We ran r2SCAN+rVV10 on KLiNp2Br8 (P-1) and found that its electron effective mass is 27.00 m₀.